Q: What does r²SCAN+rVV10 give for C16H12FeN8 in #15?
A: The hull distance is 237 meV atom⁻¹, the cohesive energy is 5.20 eV/atom and the crystallographic density Dx is 1.60 g/cm^3.

Q: What does r2SCAN give for Bi2BaF8 in #12?
A: The hull distance is 4 meV atom⁻¹, the cohesive energy is 4.30 eV/atom, the crystallographic density Dx is 7.04 g/cm^3 and the ΔHf (incl. SOC) is -2.950 eV/atom.

Q: What does r2SCAN give for Hg3O2Cl2 in P21/c?
A: The hull distance is 9 meV atom⁻¹, the cohesive energy is 1.96 eV/atom, the crystallographic density Dx is 8.43 g/cm^3 and the ΔHf (incl. SOC) is -0.573 eV/atom.
In experiments on it, the density is 8.53 g/cm³ (black monoclinic).

Q: What does r²SCAN+rVV10 give for Sr2Ca2As2O in I4/mmm?
A: The hull distance is 0.0 meV atom⁻¹, the cohesive energy is 4.48 eV/atom and the crystallographic density Dx is 4.12 g/cm^3.

Q: What does r²SCAN+rVV10 give for TiGaBa2Se5 in #36?
A: The hull distance is 27 meV atom⁻¹, the cohesive energy is 4.54 eV/atom and the crystallographic density Dx is 5.31 g/cm^3.

Q: What does r²SCAN+U give for Ba2CaPuO6 in C2/m?
A: The hull distance is 0.0 meV atom⁻¹ and the crystallographic density Dx is 6.75 g/cm^3.

Task: estimate the r²SCAN+U+rVV10 result for CoCs2Br4 in #11.
Answer: hull distance 6 meV atom⁻¹ and crystallographic density Dx 4.13 g/cm^3

Q: What does r²SCAN+rVV10 give for Tl3Pb2USe6 in C2/m?
A: The hull distance is 0.0 meV atom⁻¹, the cohesive energy is 3.80 eV/atom, the crystallographic density Dx is 8.03 g/cm^3 and the ΔHf (incl. SOC) is -0.779 eV/atom.

Q: What does r²SCAN+rVV10 give for PuLaKBr6 in #163?
A: The hull distance is 70 meV atom⁻¹, the cohesive energy is 3.99 eV/atom, the crystallographic density Dx is 4.38 g/cm^3 and the ΔHf (incl. SOC) is -1.977 eV/atom.

Q: What does r2SCAN give for PuPtAgO6 in #163?
A: The hull distance is 120 meV atom⁻¹, the cohesive energy is 4.54 eV/atom, the crystallographic density Dx is 8.80 g/cm^3 and the ΔHf (incl. SOC) is -1.411 eV/atom.

Q: What does r²SCAN+U give for UTlF6 in #225?
A: The hull distance is 13 meV atom⁻¹ and the crystallographic density Dx is 4.02 g/cm^3.

Q: What does r2SCAN give for CaYCuS3 in P21/m?
A: The hull distance is 15 meV atom⁻¹, the cohesive energy is 5.05 eV/atom and the crystallographic density Dx is 3.75 g/cm^3.

Task: estimate the r2SCAN result for Al2Y6SiS14 in #143.
Answer: hull distance 5 meV atom⁻¹, cohesive energy 5.34 eV/atom and crystallographic density Dx 3.66 g/cm^3
Experiment gives Al0.50Y3(Si0.50Al0.50)S7 (alloy, hexagonal, P63) a density of 3.712 g/cm³ (single crystal, calculated from X-ray cell).

Q: What does r2SCAN give for Rb2MgBe2Se4 in C2/m?
A: The hull distance is 31 meV atom⁻¹, the cohesive energy is 3.54 eV/atom and the crystallographic density Dx is 4.05 g/cm^3.

Task: estimate the r2SCAN result for KSb3O4Cl2 in #38.
Answer: hull distance 44 meV atom⁻¹, cohesive energy 3.75 eV/atom, crystallographic density Dx 4.86 g/cm^3 and ΔHf (incl. SOC) -1.491 eV/atom

Task: estimate the r²SCAN+rVV10 result for Rb2ZnNp2S6 in C2/m.
Answer: hull distance 88 meV atom⁻¹, cohesive energy 4.42 eV/atom, crystallographic density Dx 4.77 g/cm^3 and ΔHf (incl. SOC) -1.540 eV/atom